DFT results

Task: estimate the r2SCAN+rVV10 result for PuU2K2Se6 (C2/m).
Answer: electric field gradient V_zz at K -1.13 ×10²¹ V/m², potassium electric field gradient (EFG) asymmetry parameter 0.10, K quadrupolar coupling constant C_Q (absolute value) 1.64 MHz and max. NQR freq. (K) 0.823 MHz

Task: estimate the PBEsol+DMFT result for IrPd2AgO6 (R3) (on the lattice of IrNi2AgO6).
Answer: maximum long-time d-shell magnetic moment in the paramagnetic phase 0.179 Bohr magnetons, maximum short-time (τ = 0) d-shell moment 1.156 Bohr magnetons and ratio of the quasiparticle effective mass to the band mass 1.087

Task: estimate the r²SCAN result for Sn3IrLa4 (Pmm2).
Answer: ε″ (interband, 3 eV) 14 and ε″ (interband, 5 eV) 8.8

Q: What does r2SCAN and HSE06 give for BaCu2(TeO3)2Cl2 (P21)?
A: The k²_max (thickness-shear mode) is 0.7 %, the largest thin-film piezoelectric coefficient e_31,f is 0.13 C/m² and the max. energy harvesting FoM is 0.22 GPa.

Q: What does r²SCAN give for InLuOSe2 (P4/nmm) (using the LaInOSe2 cell parameters)?
A: The minimum optical phonon frequency ω_min at the Γ point (imaginary modes negative) is -50.88 cm⁻¹.

Q: What does PBEsol give for CdPbGeO4 (Pmc21)?
A: The minimum optical phonon frequency ω_min at the Γ point (imaginary modes negative) is 54.62 cm⁻¹.

Q: What does r2SCAN+rVV10 give for Bi2Se2ICl (P3m1)?
A: The E_hull is 19 meV/atom, the cohesive energy per atom is 2.85 eV/atom, the crystallographic density D_x is 6.36 g/cm^3 and the formation energy per atom including spin-orbit coupling is -0.542 eV/atom.

Task: estimate the optB88-vdW result for H at the N position (H_N) in Pd2Ca4N (I4/mmm) (on 1 of 5 sublattice sites) (remark: doubtful: it includes the strain energy of another functional's geometry).
Answer: energy of substitution 1.0 eV